Simulation summary

Compound & Space group & Method & Calculated band gap [eV] \\
\hline
MgHfN₂ & R-3m, #166 & TASK & 2.1 \\
CsGaSiO4 & P63 & HSE06 hybrid DFT & 6.0 \\